Computed values

Crystal  Space group  Method  Result  experiment
Ca2 Cu2 Ge2 Sr1  R3̄m  HSE06  computed band gap 0.00 eV  -
Pnma Cr3C2(001) on Cmcm ZrSi2(021)  -  r2SCAN+rVV10  work of separation 3.55 J/m²; shortest distance across 1.96 Å; contact potential -0.102 eV  -
LaY12Co6  Im-3  r²SCAN  volume 25.6 Å³/atom  -
Cd1 Lu2 O4  Fd3̄m  r²SCAN  density 8.54 g/cm³; energy above competing phases 52 meV/atom; cohesive energy 6.08 eV/atom  -
Ba1 Cl4 Cs2  Pbam  r2SCAN+rVV10  energy above hull 52 meV/atom; cohesive energy 3.87 eV/atom; density 3.31 g/cm³  Ba1 Cl4 Cs2 (I-43d): density 3.75 g/cm³ (Eu-doped)
Sc8PTe4S3  R-3m  r²SCAN  states at Fermi level with spin-orbit coupling 0.36 per eV per atom  -
NpH2Cl8  C2/m  r2SCAN+rVV10  electron density of states mass 15 m_e; effective density of conduction states at 300 K 1.4e+21 per cm³; distance to the next conduction band of its spin 0.00 eV; distance to the conduction bottom of the other spin 0.22 eV; hole mass 3.2 m_e; hole density of states mass 3.8 m_e  -
Cs2 Hg3 I8  Cm  r2SCAN+rVV10  electron density of states mass 0.39 m_e; effective density of conduction states at 300 K 6.2e+18 per cm³; distance to the next conduction band 0.65 eV; hole mass 1.2 m_e; hole density of states mass 1.4 m_e; effective density of valence states at 300 K 4.1e+19 per cm³  -